Calculated properties

(001)-oriented VMg4O5 surface (space group I4/m, No. 87), outermost layer VMg4O5, subsurface VMg4O5; r2SCAN+U; E_CBM − ESS (lowest unoccupied surface state): 1.31 eV; isotropic surface stress f (tensile positive): 3.1 N/m